DFT results

* cubic Mg6SnO8 (Fm-3m, No. 225), (001)-plane biaxial strain: -1.5%: MS0 electron effective mass 0.36 m_0
* tetragonal Na2SiMoN4 (I-4, No. 82), at the lattice parameters of Na2GeMoN4: HSE06 electron effective mass 1.69 m_0
* rhombohedral ordered Ge1.5Si1.5N4 (R3, No. 146), at the lattice parameters of Zr3Si3N8: PBEsol electron effective mass 0.18 m_0
* orthorhombic RbInOSe (Pmc2_1, No. 26): r2SCAN+rVV10 electron effective mass 0.30 m_0
* rhombohedral KLuO2 (R3m, No. 160): mBJ electron effective mass 0.83 m_0
* monoclinic Na2NiHfO4 (P2/m, No. 10): r2SCAN+U electron effective mass 12.00 m_0
* monoclinic Rb6H5I (C2/m, No. 12): r2SCAN+rVV10 electron effective mass 1.60 m_0
* Cs2MnSn3O8 (R3m): r2SCAN+U electron effective mass 0.40 m_0